When Mn5NaCl12 (space group C2/m, #12) is calculated with r2SCAN+U+rVV10, the unit-cell volume (36 atoms) is 826.2 Å³.

We ran N12 on Sc3GeN (space group Pm-3m, #221) and found that its unit-cell volume (5 atoms) is 79.14 Å³.

We ran vdW-DF2 on PbF2 (space group Fm-3m) and found that its unit-cell volume (Z = 4) is 224.8 Å³ and its volume per atom is 18.73 Å³.

We ran DFT-PBEsol on La6C2N (space group C2/m, #12) and found that its unit-cell volume is 469.1 Å³, its number of formula units Z is 2 and its volume per atom is 26.06 Å³.

When γ-tungsten trioxide is calculated with SevenNet-l3i5 (machine-learned potential), the unit-cell volume is 458.5 Å³ and the number of atoms in the cell is 32.

We ran DFT-r2SCAN on ZnSrO (space group C2/m, #12) and found that its unit-cell volume (156 atoms) is 2557 Å³.

We ran PBE+D3(BJ) on PbCuPF (space group P4/mmm) and found that its unit-cell volume (4 atoms) is 75.62 Å³ and its volume per atom is 18.90 Å³.

We ran DFT-r2SCAN on Ce2Fe12Co5 (space group R-3m) and found that its unit-cell volume (hexagonal axes) is 778.1 Å³ and its number of formula units Z is 3.